According to GFN1-xTB (tight binding), Sn3GeSi (space group R3m) (+3.6% shear deformation between [1-100] and [0001]) has a strain-induced change in total energy of 2.179 meV per atom and a shear stress component of 0.667 GPa.
At the LDA level, GaBP2 (space group P3m1) (+1.6% biaxial strain in the (11-20) plane) shows a strain-induced change in total energy of 6.625 meV per atom and a mean biaxial stress (tension positive) of 4.326 GPa.
According to GGA-PBEsol, KYS2 (space group R-3m) (under biaxial strain of +1% in the (11-20) plane) has a strain-induced change in total energy of 1.507 meV per atom and a mean biaxial stress (tension positive) of 0.950 GPa.
At the PET-OMAD-S (machine-learned potential) level, β-brass (CuZn) (space group Pm-3m) (biaxially strained by +1.5% in the (111) plane, cell otherwise fixed) shows a strain-induced change in total energy of 5.038 meV per atom and a mean biaxial stress (tension positive) of 4.200 GPa.
According to r2SCAN+rVV10, Ba6SrCa2Zn3 (space group Cmm2) (+1.5% biaxial strain in the (001) plane) (remark: doubtful) has a strain-induced change in total energy of 2.041 meV per atom.
According to r²SCAN, MgCdZn2S4 (space group I-42m) (+0.75% [110] uniaxial strain) has a strain-induced change in total energy of 0.279 meV per atom and a uniaxial stress σ (positive in tension) of 0.547 GPa.
According to r²SCAN, bismuth oxytelluride (space group I4/mmm) (+0.5% [110] uniaxial strain) has a strain-induced change in total energy of 0.181 meV per atom and a uniaxial stress σ (positive in tension) of 0.677 GPa.
According to SevenNet-l3i5+D3(BJ) (machine-learned potential), Sb2Se2Te (space group R3m) (+1.2% [1-100] uniaxial strain) has a strain-induced change in total energy of 0.432 meV per atom and a uniaxial stress σ (positive in tension) of 0.421 GPa.